tetragonal SiO2 (space group #87) by r²SCAN => ε_inf 2.15; vs measured: SiO2 (phase not stated): electronic permittivity 2.37
trirutile-type Li2GeF6 by r²SCAN => ε_inf 2.06, min. optical phonon freq. (Γ point) 74 cm⁻¹, highest zone-centre vibrational frequency including the LO shift 680 cm⁻¹, lowest IR-active phonon frequency 250 cm⁻¹, zero-frequency birefringence 0.14
orthorhombic K2SiAs2 (space group #72) by r²SCAN => ε_inf 5.63
orthorhombic Tl2W2O7 (space group #38) by r²SCAN => ε_inf 5.40
monoclinic La5As2O10(N3) (space group #12) by r²SCAN => ε_inf 4.09
GeBr2 (space group P-3m1) by r²SCAN => ε_inf 5.22, min. optical phonon freq. (Γ point) 13 cm⁻¹, highest zone-centre vibrational frequency including the LO shift 211 cm⁻¹
Zn2GeO4 (space group I-42m) by r²SCAN => ε_inf 3.35, min. optical phonon freq. (Γ point) 139 cm⁻¹, highest zone-centre vibrational frequency including the LO shift 804 cm⁻¹, average frequency ω_avg of the polar lattice vibrations 264 cm⁻¹
rhombohedral Bi2TeS2 (space group #160) by r²SCAN => ε_inf 13.60, min. optical phonon freq. (Γ point) 34 cm⁻¹, highest zone-centre vibrational frequency including the LO shift 241 cm⁻¹, average frequency ω_avg of the polar lattice vibrations 73 cm⁻¹
orthorhombic Ba2CdAs2 (space group #36) by r²SCAN => ε_inf 9.45
tetragonal K2PdCl4 (space group #123) by r²SCAN => ε_inf 2.66, min. optical phonon freq. (Γ point) 79 cm⁻¹, highest zone-centre vibrational frequency including the LO shift 334 cm⁻¹
matlockite (PbClF) (space group #129) by r²SCAN => ε_inf 4.34
orthorhombic K2SnO3 (space group #62) by r²SCAN => ε_inf 2.94, min. optical phonon freq. (Γ point) 57 cm⁻¹, highest zone-centre vibrational frequency including the LO shift 712 cm⁻¹
rhombohedral ScAl3C3 (space group #160) by r²SCAN => ε_inf 9.58, lowest optical phonon frequency 176 cm⁻¹, highest zone-centre vibrational frequency including the LO shift 829 cm⁻¹, maximum refractive index n over all polarization directions 3.10, largest principal value of Z*(Sc) 3.70 e
hexagonal Li3LaO3 (space group #194) by HSE => ε_inf 3.18, min. optical phonon freq. (Γ point) -41 cm⁻¹, highest zone-centre vibrational frequency including the LO shift 882 cm⁻¹
orthorhombic K2NiTe2 (space group #71) by r²SCAN => ε_inf 6.76
rhombohedral Lu2(BO3)F3 (space group #155) by HSE => ε_inf 2.58, min. optical phonon freq. (Γ point) 101 cm⁻¹, highest zone-centre vibrational frequency including the LO shift 1336 cm⁻¹
cubic K2SiF6 (space group #225) by r²SCAN => ε_inf 1.89
cubic K2LiYF6 (space group #225) by HSE => ε_inf 2.00, min. optical phonon freq. (Γ point) -59 cm⁻¹, highest zone-centre vibrational frequency including the LO shift 505 cm⁻¹
orthorhombic BaH2S2 (space group #36) by r²SCAN => ε_inf 3.57
tetragonal Na4Ba5W7O28 (space group #81) by r²SCAN => ε_inf 3.07, min. optical phonon freq. (Γ point) -33 cm⁻¹, highest zone-centre vibrational frequency including the LO shift 939 cm⁻¹
orthorhombic CaBiO2Br (space group #63) by HSE => ε_inf 4.09, min. optical phonon freq. (Γ point) 47 cm⁻¹, highest zone-centre vibrational frequency including the LO shift 603 cm⁻¹
Pb2SnF6 (space group Cmcm) by r²SCAN => ε_inf 3.13
triclinic HgPO2F2 (space group #2) by r²SCAN => ε_inf 2.85
hexagonal Pb2(BO3)F (space group #176) by r²SCAN => ε_inf 3.95, min. optical phonon freq. (Γ point) 24 cm⁻¹, highest zone-centre vibrational frequency including the LO shift 1344 cm⁻¹